Computed values

Task: estimate the r2SCAN + SOC result for RbNaAsS3 (space group C2/m).
Answer: E_g (r2SCAN+SOC) 1.90 eV

Task: estimate the r2SCAN + SOC result for CuTeSeCl (space group P2₁/c).
Answer: E_g (r2SCAN+SOC) 0.94 eV

Q: What does r2SCAN + SOC give for Li₃TeS₃Br (space group R3m)?
A: The E_g (r2SCAN+SOC) is 2.45 eV.

Q: What does r2SCAN + SOC give for Ba₂TiSnO₆ (space group Fm3̄m)?
A: The E_g (r2SCAN+SOC) is 3.41 eV.

Q: What does r2SCAN + SOC give for Rb₃TiOF₅ (space group I4mm)?
A: The E_g (r2SCAN+SOC) is 4.70 eV.

Task: estimate the r2SCAN + SOC result for C4H8AgNO4S2 (space group P21/c).
Answer: E_g (r2SCAN+SOC) 2.66 eV

Q: What does r2SCAN + SOC give for K₄CrO₄(NO₃)₂ (space group P2₁/c)?
A: The E_g (r2SCAN+SOC) is 3.40 eV.

Task: estimate the r2SCAN + SOC result for LiRaRhF6 (space group P312).
Answer: E_g (r2SCAN+SOC) 2.57 eV